Calculated properties

TbK2IO6 in Fm-3m, cubic was studied in DFT-r2SCAN, where its highest-frequency O NQR line equals 2.67 MHz.
Within DFT-r2SCAN, CsPo2O6 in Fd-3m, cubic is found to have a highest-frequency O NQR line of 2.80 MHz.